Computed values

According to r²SCAN+rVV10, InSc$_{3}$S (space group Pnma, no. 62) has an average volume per atom of 21 A^3/atom.
At the r2SCAN meta-GGA level, AlAgY$_{6}$ (space group I4/mmm, no. 139) shows an average volume per atom of 29 A^3/atom.
At the r²SCAN+rVV10 level, C$_{6}$H$_{14}$N$_{2}$O$_{2}$Si (space group P$\bar{1}$, no. 2) shows a ΔE$_{hull}$ of 368 meV per atom, a cohesive energy E$_{c}$ of 4.18 eV atom⁻¹ and a crystallographic density D$_{x}$ of 1.25 g/cm³.
According to r²SCAN with HSE06 band edges, a Zr$_{\mathrm{La}}$ center in H-lanthanum borate (remark: further charges may be stable) has a PL band width W(300 K) for hole capture by the 0 state of 0.74 eV.
At the HSE06+BSE level, TiSc$_{2}$SrO$_{6}$ (space group P$\bar{3}$m1, no. 164) (lattice parameters set to SrSc$_{2}$HfO$_{6}$ values) shows a ground-state direct-exciton binding energy of 0.628 eV, an E$_{opt}$ (first bright exciton) of 2.727 eV and a 589 nm refractive index with excitonic contributions included of 2.393.
At the r2SCAN meta-GGA level, YZnAsO (space group P4/nmm) (remark: doubtful) shows an electron effective mass of 0.27 m_0.
At the HSE06 hybrid DFT level, Zn$_{\mathrm{Ga}}$–Mg$_{\mathrm{Ga}}$ in cubic gallium arsenide (remark: Mg_Ga–Zn_Ga(-1) may not be converged) shows a double acceptor level (−1/−2) above E$_{v}$ of 0.28 eV and a double acceptor level (−1/−2) below E$_{c}$ of 1.07 eV.
According to r2SCAN meta-GGA, OsAg$_{6}$F$_{12}$ (space group R$\bar{3}$, no. 148) has a closest Os–F contact distance of 1.90 Å and a closest Ag–F contact distance of 2.20 Å.
At the Boltzmann equation in r²SCAN level, Cs$_{2}$CdSe$_{2}$O$_{6}$ (space group R$\bar{3}$m, no. 166) (temperature: 300) shows a directionally averaged lattice contribution to the thermal conductivity at room temperature (DFT, r2SCAN) of 1.3 W/(m·K), a lattice thermal conductivity along the least conductive direction at room temperature (BTE, r2SCAN) of 0.80 W/(m·K), a κ$_{L}$,max/κ$_{L}$,min at room temperature (r2SCAN, BTE) of 1.93, a mean phonon Γ/ω at room temperature (r2SCAN BTE) of 4.50 % and a wave-like tunneling fraction of the lattice thermal conductivity at room temperature from the Boltzmann transport equation with r2SCAN of 16.00 %.
According to r²SCAN+rVV10 with HSE06 band edges, Pm-3m ScPd3(110) on F-43m InSb(110) (remark: this method failed a lab check: a barrier's change between two metals on one substrate) has an n-type Schottky barrier height of -0.06 eV.
At the r2SCAN meta-GGA level, Mg$_{2}$Te$_{3}$O$_{8}$ (space group C2/c, no. 15) (at a temperature of 300 K) shows a κ$_{lat}$ (a axis) of 3.4 W/(m·K), a lattice thermal conductivity along the b axis of 2.8 W/(m·K) and a κ$_{ph}$ ∥ c of 3.6 W/(m·K).
At the r2SCAN meta-GGA level, Ga$_{3}$ZnCa$_{2}$ (space group Cm, no. 8) shows a formation enthalpy of -0.5 eV atom⁻¹.